First-principles data

Compound & Symmetry & Method & net magnetization [μB/atom] \\
\hline
monoclinic IrBa$_2$O$_4$ & P2/m, No. 10 & SCAN+rVV10 & 0.14 \\
monoclinic UMnPb$_2$O$_6$ & C2/m, No. 12 & r²SCAN+U & 0.50 \\